Calculated properties

SnTh2 [P63/mmc, hexagonal] | r²SCAN | D_calc 10.70 g/cc | E_coh per atom 5.50 eV/atom | DOS at EF 0.52 per eV per atom
BaMg2Si2 [I4/mmm, tetragonal] | r²SCAN | D_calc 3.38 g/cc | energy above the convex hull of competing phases -10 meV atom⁻¹ | E_coh per atom 3.36 eV/atom | DOS at EF 0.15 per eV per atom
zinc blende carborundum, +2% uniaxial strain along [001] | PBEsol | D_calc 3.190 g/cc | average nearest-neighbor distance ⟨dNN⟩ 1.893 Å | shortest Si nearest-neighbour distance 1.893 Å | longest Si–X distance (X = first-shell neighbor) 1.893 Å | avg. transverse strain εT -0.495 % [experimental value: unstrained SiC (β (3C), F-43m): density 3.21 g/cm³ (293 K)]
4Hb-tantalum disulphide | optB86b-vdW | D_calc 7.13 g/cc | DOS at EF 0.54 per eV per atom [experimental value: TaS2 (trigonal): density 7.1 g/cm³ (powder, pyknometric)]